Calculated properties

Q: What does r²SCAN+U give for Ba3Mn7O10 (space group Pmmn)?
A: The volume of the unit cell is 554.0 Å³, the number of formula units Z is 2 and the volume per atom is 13.85 Å³.

Q: What does PBE+U give for orthorhombic GdRe2B2 (space group No. 70)?
A: The volume of the unit cell (Z = 8) is 608.8 Å³.

Task: estimate the r²SCAN+rVV10 result for monoclinic Sc4Bi2SbTe (space group No. 10).
Answer: volume of the unit cell 207.4 Å³ and number of formula units Z 1

Task: estimate the GGA-PBEsol result for monoclinic Au2Ag2Ga (space group No. 15).
Answer: volume of the unit cell 331.4 Å³ and number of atoms in the cell 20

Q: What does r²SCAN give for hexagonal InGaTe3 (space group No. 194)?
A: The volume of the unit cell is 323.0 Å³ and the number of atoms in the cell is 10.

Task: estimate the GGA-PBEsol result for monoclinic Cs2RbTl3I6 (space group No. 12).
Answer: volume of the unit cell 1123 Å³ and number of atoms in the cell 24

Q: What does r²SCAN+U give for tetragonal PbCu2O4 (space group No. 88)?
A: The volume of the unit cell is 305.2 Å³ and the number of formula units Z is 4.

Task: estimate the r²SCAN result for tetragonal FeNiP (space group No. 129).
Answer: volume of the unit cell (Z = 2) 68.28 Å³

Task: estimate the PET-OMat-S (machine-learned potential) result for cubic Ba2ScAuS6 (space group No. 225).
Answer: volume of the unit cell (40 atoms) 973.1 Å³

Q: What does r²SCAN+rVV10 give for monoclinic Cs2Rb3SnP3 (space group No. 14)?
A: The volume of the unit cell (Z = 4) is 1253 Å³.

Task: estimate the HSE12s result for Hf2Ge (space group I4/mcm).
Answer: volume of the unit cell (12 atoms) 232.6 Å³

Task: estimate the r²SCAN result for orthorhombic AgGaSSe (space group No. 24).
Answer: volume of the unit cell (Z = 4) 369.3 Å³ and volume per atom 23.08 Å³